Computed values

Crystal  Space group  Method  Remark  Result
triclinic BaSn2VF8  No. 2  r²SCAN+U  -  unit-cell volume 196.2 Å³; number of atoms in the cell 12
cubic MnRuNiAl  No. 216  mBEEF  -  unit-cell volume 200.3 Å³; number of atoms in the cell 16
D03 triiron aluminide  -  EAM (force field)  -  unit-cell volume (16 atoms) 200.6 Å³
tetragonal hafnium monosulfide  No. 109  CHGNet 0.3.0 (machine-learned potential)  -  unit-cell volume 138.5 Å³; number of atoms in the cell 8; volume per atom 17.31 Å³
orthorhombic TiVB2  No. 38  PET-OMat-S (machine-learned potential)  -  unit-cell volume (Z = 2) 78.77 Å³
MgCdSe2  P-4m2  r²SCAN+rVV10  -  unit-cell volume 108.6 Å³; number of formula units Z 1
cubic ScZrRhZn  No. 216  DFT (r2SCAN)  -  unit-cell volume (16 atoms) 285.0 Å³
CsLiCdTeSe  C2221  SOGGA  -  unit-cell volume (Z = 4) 596.9 Å³
rhombohedral KAuCl2  No. 166  PBEsol+D3(BJ)  doubtful: it relaxed to a cell whose proportions differ from the given one's by over 8%  unit-cell volume (hexagonal axes) 405.6 Å³; number of atoms in the cell 12
MnTiW4Se12  P-6  DFT (r2SCAN)  -  unit-cell volume 393.3 Å³; number of formula units Z 1
orthorhombic Zr2CoFeIn  No. 65  DFT-PBEsol  -  unit-cell volume (20 atoms) 334.6 Å³
orthorhombic Ta2Co5Ni  No. 38  DFT (r2SCAN)  -  unit-cell volume 189.3 Å³; number of atoms in the cell 16
tetragonal AlInN2  No. 115  DFT (r2SCAN)  -  unit-cell volume (4 atoms) 51.14 Å³; volume per atom 12.78 Å³
orthorhombic MoMnC  No. 43  DFT (r2SCAN)  -  unit-cell volume 565.4 Å³; number of atoms in the cell 48; volume per atom 11.78 Å³
orthorhombic Mg2NbN3  No. 40  DFT (r2SCAN)  -  unit-cell volume 386.2 Å³; number of atoms in the cell 24; volume per atom 16.09 Å³
CoSe  P63/mmc  PET-OMat-S (machine-learned potential)  -  unit-cell volume (4 atoms) 58.98 Å³
sodium sulfate-III  -  LDA+U  -  unit-cell volume 326.5 Å³; number of formula units Z 4
tetragonal Tl2MnF5  No. 123  DFT-PBEsol  -  unit-cell volume 146.5 Å³; number of formula units Z 1
LaZnGa  Imm2  DFT-PBEsol  -  unit-cell volume 259.1 Å³; number of atoms in the cell 12; volume per atom 21.60 Å³
orthorhombic Sr4Pd8In3Ga  No. 42  DFT (r2SCAN)  -  unit-cell volume 1499 Å³; number of formula units Z 4; volume per atom 23.42 Å³
monoclinic zinc diphosphide  -  DFT-PBE  -  unit-cell volume (24 atoms) 483.8 Å³
Cd3STe2  Imm2  DFT-PBEsol  -  unit-cell volume (Z = 2) 369.1 Å³
trigonal InAl2Sb3  No. 156  PET-OMat-S (machine-learned potential)  -  unit-cell volume (12 atoms) 387.0 Å³
CaHfPt  P4/nmm  DFT (r2SCAN)  -  unit-cell volume (6 atoms) 150.7 Å³; volume per atom 25.12 Å³